Computed values

[r2SCAN with HSE06 band edges] pseudowollastonite (monocalcium silicate) (space group C2/c, monoclinic), Si interstitial (remark: further charges may be stable): (4+/2+) thermodynamic transition level above the valence band edge = 3.19 eV, (4+/2+) thermodynamic transition level below the conduction band edge = 3.35 eV, (2+/0) thermodynamic transition level above the valence band edge = 4.60 eV, (2+/0) thermodynamic transition level below the conduction band edge = 1.94 eV
[DD-RSH-CAM] MgZn₂O₃ (space group Imm2, orthorhombic), H interstitial (remark: further charges may be stable): (+/−) thermodynamic transition level above the valence band edge = 4.78 eV, (+/−) thermodynamic transition level below the conduction band edge = 0.13 eV
[DD-RSH-CAM] Lu₃ScO₆ (space group R3̄, rhombohedral), Lu interstitial: (0/−) thermodynamic transition level above the valence band edge = 6.85 eV, (0/−) thermodynamic transition level below the conduction band edge = 0.47 eV
[HSE06] C₂H₄K₂N₂O₅ (space group P2₁/c, monoclinic), H vacancy: (+/0) thermodynamic transition level above the valence band edge = 0.40 eV, (+/0) thermodynamic transition level below the conduction band edge = 4.10 eV, (0/−) thermodynamic transition level above the valence band edge = 2.46 eV, (0/−) thermodynamic transition level below the conduction band edge = 2.04 eV
[r2SCAN with HSE06 band edges] ordered Hf₀.₈₇₅Ti₀.₁₂₅O₂ (space group P1, triclinic), Dy-on-Hf substitution, 1a site at (0.97, 0.99, 0.49) (remark: 4f levels left out): (0/−) thermodynamic transition level above the valence band edge = 0.85 eV, (0/−) thermodynamic transition level below the conduction band edge = 3.90 eV
[HSE06] chalcopyrite beryllium silicon nitride, Li-on-Be substitution (remark: further charges may be stable): (0/−) thermodynamic transition level above the valence band edge = 0.93 eV, (0/−) thermodynamic transition level below the conduction band edge = 3.93 eV
[r2SCAN+rVV10 with HSE06 band edges] galena (lead monosulfide) (space group Fm3̄m, cubic), N-on-S substitution: (0/−) thermodynamic transition level above the valence band edge = 0.00 eV, (0/−) thermodynamic transition level below the conduction band edge = 0.80 eV
[r2SCAN with HSE06 band edges] Lu₆WO₁₂ (space group R3̄, rhombohedral), Lu interstitial: (3+/2+) thermodynamic transition level above the valence band edge = 2.86 eV, (3+/2+) thermodynamic transition level below the conduction band edge = 1.46 eV
[r2SCAN+rVV10 with HSE06 band edges] Mg₂In₂Se₅ (space group P3̄m1, trigonal), Mg-on-In antisite: (0/−) thermodynamic transition level above the valence band edge = 0.47 eV, (0/−) thermodynamic transition level below the conduction band edge = 0.98 eV
[HSE06] Nb₃Sb₂Te₅ (space group I4̄3m, cubic), Te vacancy, Wyckoff site 8c, atomic coordinates 0.34, 0.34, 0.34: (−/2−) thermodynamic transition level above the valence band edge = 1.04 eV, (−/2−) thermodynamic transition level below the conduction band edge = 0.21 eV, (2−/3−) thermodynamic transition level above the valence band edge = 1.09 eV, (2−/3−) thermodynamic transition level below the conduction band edge = 0.16 eV
[r2SCAN with HSE06 band edges] quartz-type BAsO4 (space group P3121), interstitial As (remark: further charges may be stable): (3+/2+) thermodynamic transition level above the valence band edge = 2.61 eV, (3+/2+) thermodynamic transition level below the conduction band edge = 3.95 eV, (2+/+) thermodynamic transition level above the valence band edge = 2.70 eV, (2+/+) thermodynamic transition level below the conduction band edge = 3.87 eV, (+/−) thermodynamic transition level above the valence band edge = 3.41 eV, (+/−) thermodynamic transition level below the conduction band edge = 3.15 eV
[r2SCAN] glassy Ge₃₃.₃₃O₆₆.₆₇ (at.%), S-on-O substitution, site average (remark: the same calculation in HSE06 failed its lab check; a learned potential made the glass): (2+/+) thermodynamic transition level above the valence band edge = 1.18 eV, (+/0) thermodynamic transition level above the valence band edge = 0.40 eV, (0/−) thermodynamic transition level above the valence band edge = 4.76 eV, (2+/0) thermodynamic transition level above the valence band edge = 0.79 eV
[r2SCAN+rVV10 with HSE06 band edges] BaAgScSe₃ (space group P2₁/m, monoclinic), N-on-Se substitution, Wyckoff 2e, x = 0.54, y = 0.25, z = 0.36: (0/−) thermodynamic transition level above the valence band edge = 0.03 eV, (0/−) thermodynamic transition level below the conduction band edge = 1.39 eV
[HSE06] LaCuHf2N4 (space group Cmcm), Cu vacancy: (0/−) thermodynamic transition level above the valence band edge = 0.00 eV, (0/−) thermodynamic transition level below the conduction band edge = 1.01 eV
[HSE06] Ge3N4 (space group P31c), Nd on Ge's site, site 6c at 0.08 0.51 0 (remark: further charges may be stable; 4f levels left out): (3+/0) thermodynamic transition level above the valence band edge = 0.58 eV, (3+/0) thermodynamic transition level below the conduction band edge = 3.22 eV, (0/−) thermodynamic transition level above the valence band edge = 0.87 eV, (0/−) thermodynamic transition level below the conduction band edge = 2.92 eV
[r2SCAN with HSE06 band edges] baddeleyite-type titanium(IV) oxide, Ti interstitial (remark: further charges may be stable): (4+/3+) thermodynamic transition level above the valence band edge = 2.10 eV, (4+/3+) thermodynamic transition level below the conduction band edge = 1.74 eV, (3+/2+) thermodynamic transition level above the valence band edge = 2.72 eV, (3+/2+) thermodynamic transition level below the conduction band edge = 1.12 eV, (2+/+) thermodynamic transition level above the valence band edge = 2.93 eV, (2+/+) thermodynamic transition level below the conduction band edge = 0.91 eV
[r2SCAN with HSE06 band edges] BaAgSF (space group P4/nmm, tetragonal), S vacancy (remark: further charges may be stable): (2+/0) thermodynamic transition level above the valence band edge = 0.87 eV, (2+/0) thermodynamic transition level below the conduction band edge = 1.66 eV
[HSE06] SrSnO₃ (strontium tin oxide) (space group Imma, orthorhombic), O vacancy, at (x, y, z) = (0.25, 0.04, 0.25), Wyckoff 8g (remark: further charges may be stable; The perfect crystal gains by a distortion that a defect or a carrier set off in another calculation, so it is probably unstable at 0 K, and these numbers are for the undistorted form): (2+/0) thermodynamic transition level above the valence band edge = 2.76 eV, (2+/0) thermodynamic transition level below the conduction band edge = 0.71 eV
[HSE06] scheelite-type lanthanum orthoarsenate, Cl-on-O substitution: (+/−) thermodynamic transition level above the valence band edge = 4.14 eV, (+/−) thermodynamic transition level below the conduction band edge = 2.13 eV
[r2SCAN with HSE06 band edges] ZrSi₂O₆ (space group C2/c, monoclinic), Si vacancy (remark: further charges may be stable): (0/2−) thermodynamic transition level above the valence band edge = 2.69 eV, (0/2−) thermodynamic transition level below the conduction band edge = 4.09 eV, (2−/4−) thermodynamic transition level above the valence band edge = 4.54 eV, (2−/4−) thermodynamic transition level below the conduction band edge = 2.24 eV
[r2SCAN] low quartz (silicon(IV) oxide), complex of a C-on-Si substitution and the Na interstitial (remark: C_Si–Na_i can rearrange into a lower defect): (2+/+) thermodynamic transition level above the valence band edge = -0.63 eV, (+/0) thermodynamic transition level above the valence band edge = 4.71 eV
[HSE06] Ca₃Zn₃Te₂O₁₂ (space group Ia3̄d, cubic), Li-on-Zn substitution (remark: further charges may be stable): (+/0) thermodynamic transition level above the valence band edge = 0.51 eV, (+/0) thermodynamic transition level below the conduction band edge = 3.72 eV, (0/−) thermodynamic transition level above the valence band edge = 0.71 eV, (0/−) thermodynamic transition level below the conduction band edge = 3.52 eV
[HSE06] ordered In₀.₂₅Ga₀.₇₅N (space group P3m1, trigonal), C-on-N substitution, 1b position, fractional coordinates 1/3, 2/3, 0.44 (remark: further charges may be stable): (0/−) thermodynamic transition level above the valence band edge = 0.47 eV, (0/−) thermodynamic transition level below the conduction band edge = 1.38 eV
[r2SCAN+rVV10 with HSE06 band edges] P₂N₆H₁₀S (space group P2₁/c, monoclinic), Cl-on-S substitution: (+/−) thermodynamic transition level above the valence band edge = 2.66 eV, (+/−) thermodynamic transition level below the conduction band edge = 2.99 eV